Calculated properties

MoPd6Sn [P4/mmm]; r2SCAN; σ_abs/V for a small spherical nanoparticle in water at λ = 400–700 nm 11 μm²/μm³; σ_abs/V for a small spherical nanoparticle in water at λ = 700–1350 nm 3.3 μm²/μm³
Na2La7 [P-3m1]; r²SCAN+rVV10; largest local moment 0.19 μ_B; saturation magnetisation μ_0M_s 0.00 T; absolute value of the spin polarization at E_F 0.00 %; energy advantage of parallel spin alignment over the best alternative arrangement -59 meV per magnetic atom
I4/mcm Ba3SiO5(110) on Pnnm RuP2(010); r²SCAN+rVV10; shortest interatomic distance across the interface 1.59 angstrom
CaBi2O4 [C2/m]; r²SCAN+rVV10; frequency of the highest phonon mode 575 cm⁻¹; highest zone-center longitudinal optical phonon frequency 575 cm⁻¹; average phonon frequency 273 cm⁻¹; Debye temperature from the mean phonon frequency 523 K; maximum phonon gap 0 cm⁻¹; zero-point vibrational energy (ZPVE) 50.7 meV per atom
Cs2La2CeO6 [C2/m]; r2SCAN; mean net atomic charge of Cs from Bader analysis 0.83 e; mean net atomic charge of La from Bader analysis 2.08 e; mean net atomic charge of Ce from Bader analysis 2.28 e; mean net atomic charge of O from Bader analysis -1.35 e
Hf5MnSb2 [I4/mcm], (3 1 0) surface; r2SCAN; E_surf 1.4 J m-2
ScWMoO6 [P-31c], at 300 K; r²SCAN+U; κ_lat 12 W m-1 K-1; monoisotopic lattice thermal conductivity 12 W m-1 K-1; phonon thermal conductivity κ_ph in grains of size 100 nm 5.7 W m-1 K-1; phonon thermal diffusivity 4.3 mm²/s; isochoric volumetric heat capacity 2.65 MJ/(m³ K); heat-capacity-weighted phonon–phonon linewidth in per cent of frequency 1.5
La6Mg5Sn [Cmmm]; r2SCAN; ρλ figure of merit along the worst transport axis 32.7 ×10⁻¹⁶ Ω m²
CsRuBr6 [F-43m]; r²SCAN+rVV10; theoretical bandgap energy 0.3 eV
aluminum [P4132]; r2SCAN; ΔE_f 0.1 eV/atom
Sr2CuGaO3S [P4/nmm], Cu vacancy, in the growth that favours it most; r²SCAN with HSE06 band edges; charge-state 0 formation energy (E_F at the VB maximum) 0.86 eV; charge-state -1 formation energy (E_F at the VB maximum) 0.96 eV
Y2Mg2Ge3 [C2/m]; r2SCAN; ρλ figure of merit along the worst transport axis 44.5 ×10⁻¹⁶ Ω m²